First-principles data

| formula | symmetry | case | method | result | lab value |
|---|---|---|---|---|---|
| Rb$_2$ScPu$_3$O$_{12}$ | C2/m | - | r2SCAN+U | avg. Bader charge (Rb) 0.93 e; avg. Bader charge (Sc) 2.15 e; avg. Bader charge (Pu) 2.74 e; avg. Bader charge (O) -1.02 e | - |
| K$_2$Sn$_2$S$_5$ | C2/c | on the r2SCAN+rVV10 structure | QSGW with the vertex | computed bandgap energy 3.04 eV | band gap = 2.36 eV (monoclinic) |
| (010) NbTe$_3$Br surface | C2/c | - | r2SCAN+rVV10 | surface ionization energy 4.81 eV | - |
| MoNiPd$_4$ | P2/m | - | r2SCAN | real permittivity ε′ at 633 nm -13; imaginary part of the dielectric constant at a wavelength of 633 nm 31 | - |
| BiSeI | Pnma | on the r2SCAN+rVV10 structure | G0W0@PBE | computed bandgap energy 2.16 eV | optical gap = 1.28 eV (optical absorption) |
| SiSe$_2$ | I4/mcm | $\mathrm{As_{Si}}$ defect | HSE06 | (1+/0) charge transition level above the VBM 0.69 eV; (1+/0) charge transition level below the CBM 1.81 eV; (0/1−) charge transition level above the VBM 1.45 eV; (0/1−) charge transition level below the CBM 1.06 eV | - |
| (11-20) Bi$_6$UO$_{12}$ surface | R-3 | - | r2SCAN | surface ionization energy 5.34 eV | - |
| ordered SnS$_{1.2}$Se$_{0.8}$ | - | 2D sheet | r2SCAN | ionization energy 6.52 eV | - |
| K$_2$Se$_3$ | Cmc2$_1$ | - | HSE06 | computed bandgap energy 1.51 eV | - |
| ScPdAgZn | F-43m | - | r2SCAN | interband contribution to ε$_2$ at 3 eV 11; interband contribution to ε$_2$ at 5 eV 7.1 | - |
| Ag2In2GeO6 | C2/m | at 300 K | r2SCAN | phononic part of the thermal conductivity 9.8 W/(m·K); isotopically pure lattice thermal conductivity 9.9 W/(m·K); lattice thermal conductivity κ$_L$ for 100 nm grains 5.7 W/(m·K); phonon thermal diffusivity 4.4 mm²/s; constant-volume heat capacity 2.25 MJ/(m³ K); specific-heat-weighted anharmonic phonon linewidth in percent of frequency 2.7 | - |
| TlZnCrSe3 | P21/m | - | r2SCAN | absolute value of the spin moment μ$_S$ at the Cr site (SOC included) 2.97 μ_B | - |
| BaIn2Sb2 | R-3m | - | r2SCAN+rVV10 | In–In nearest-neighbor distance 2.78 Å; d$_{NN}$(In–Sb) 2.90 Å; d$_{NN}$(Ba–Sb) 3.49 Å | - |
| BaLa$_3$Al$_8$ | P3m1 | - | r2SCAN+SOC | DOS near E$_F$ (about ±0.4 eV) 0.574 states/eV per atom | - |
| C10H18N8S2 | C2/c | - | r2SCAN+rVV10 | 3p orbital population per S atom (occupied states) 3.9; sulfur 3p band centre (filled states only, valence band top at zero) -2.71 eV | - |
| CePu$_2$Br$_6$ | C2/m | - | r2SCAN+rVV10 | heat of formation -1.82 eV per atom | - |